Simulation summary

Within r2SCAN, BaMnRuAs2 (P4/mmm) is found to have a volume of the conventional unit cell (Z = 4) of 448.8 Å³. Na5VO4F2 (P21) was studied in r2SCAN, where its cell volume (24 atoms) equals 343.7 Å³.